First-principles data

Al3 Fe1 Ti1 Zr1 (No. 160)
functional: EAM (force field)
remark: doubtful: it relaxed to a cell whose proportions differ from the given one's by over 8%; without LO-TO splitting
highest-frequency Γ mode without LO–TO splitting: 438 cm⁻¹

Al1 Ir1 Mn1 Ta1 (No. 216)
functional: optPBE-vdW
remark: without LO-TO splitting
highest-frequency Γ mode without LO–TO splitting: 299 cm⁻¹